{"formula": "tetragonal TaMnRu₂", "sg": "P4/mmm", "xc": "WC", "remark": "other calculations of this phase find no net moment", "magnetic moment per formula unit [μB]": 3.80}
{"formula": "hexagonal Zr₃Co₃Ge₂Si", "sg": "P-62m", "xc": "LDA", "remark": "doubtful", "magnetic moment per formula unit [μB]": 0.00}
{"formula": "tetragonal BaCa₄Zn", "sg": "P4/mmm", "xc": "r²SCAN", "magnetic moment per formula unit [μB]": 0.07}
{"formula": "SmNiC2", "sg": "Amm2", "xc": "r²SCAN", "remark": "4f moments left out", "magnetic moment per formula unit [μB]": 0.00}
{"formula": "rhombohedral Fe₂Ni₂Al", "sg": "R-3m", "xc": "r²SCAN", "remark": "another spin order may be lower", "magnetic moment per formula unit [μB]": 6.60}
{"formula": "tetragonal uranium diarsenide", "sg": "P4/nmm", "xc": "BEEF-vdW", "remark": "other calculations of this phase find no net moment", "magnetic moment per formula unit [μB]": 1.53}
{"formula": "CuAu-type NbIr", "xc": "r2SCAN+rVV10", "magnetic moment per formula unit [μB]": 0.00}
{"formula": "monoclinic CrCo₂Ni₂", "sg": "C2/m", "xc": "LDA (VWN)", "remark": "doubtful; another spin order may be lower", "magnetic moment per formula unit [μB]": 2.33}
{"formula": "cubic LiCa₂Ir", "sg": "Fm-3m", "xc": "r²SCAN", "magnetic moment per formula unit [μB]": 0.00}
{"formula": "TlAl2SbO6", "sg": "P-3", "xc": "r2SCAN+rVV10", "magnetic moment per formula unit [μB]": 0.00}
{"formula": "Zr3Ir2PtGa3", "sg": "P-62m", "xc": "r²SCAN", "magnetic moment per formula unit [μB]": 0.00}
{"formula": "tetragonal KIrO₄", "sg": "I4₁/a", "xc": "r²SCAN", "magnetic moment per formula unit [μB]": 0.00}
{"formula": "hexagonal Hf₃Al₃C₅", "sg": "P6₃/mmc", "xc": "r2SCAN+rVV10", "magnetic moment per formula unit [μB]": 0.00}
{"formula": "scheelite-type KTcO4", "sg": "I41/a", "xc": "r2SCAN+rVV10", "magnetic moment per formula unit [μB]": 0.00}
{"formula": "TiMn2Cd", "sg": "P4/mmm", "xc": "GGA-PBEsol", "remark": "doubtful; another spin order may be lower", "magnetic moment per formula unit [μB]": 3.90}
{"formula": "tetragonal BaZn₂Ge₄", "sg": "I4/mmm", "xc": "GGA-PBE", "magnetic moment per formula unit [μB]": 0.00}